Formula & Space group & Functional & Remark & Result \\
\hline
Ti2Ni2Sb & No. 127 & r2SCAN & - & states at the Fermi level per eV per atom of its element (Ti 3d) 0.75; states at the Fermi level per eV per atom of its element (Ni 3d) 0.20; states at the Fermi level per eV per atom of its element (Sb 5s) 0.024; states at the Fermi level per eV per atom of its element (Sb 5p) 0.11 \\
4H-NbSe2 & - & HSE06 & - & sizes of the largest moments within atomic spheres (Nb) 0.59 μB \\
Ni3Ir2Zn2 & C2/m & r2SCAN & - & volume 12.4 Å³ per atom \\
Sr3SiO5 & No. 130 & r2SCAN & - & electron density of states mass 0.42 m_e; effective density of conduction states at 300 K 6.9e+18 per cm³; distance to the next conduction band 0.29 eV; hole mass 2.2 m_e; hole density of states mass 8.9 m_e; effective density of valence states at 300 K 6.7e+20 per cm³ \\
Sb2O5 & C2/c & MACE-MPA-0 (machine-learned potential) & - & lowest optical phonon at the zone centre (negative if imaginary) 110.0 cm⁻¹ \\
PuZrAs2 & No. 166 & r2SCAN & - & states at Fermi level with spin-orbit coupling 0.16 per eV per atom \\
Ta6WRu5 & No. 71 & r2SCAN & - & nearest neighbours (Ta–Ru) 2.68 Å; nearest neighbours (Ta–W) 2.72 Å \\
ZnB2O4 & Pc & r2SCAN+rVV10 & no self-trapped carrier was found & electron self-trapping energy 0.00 eV \\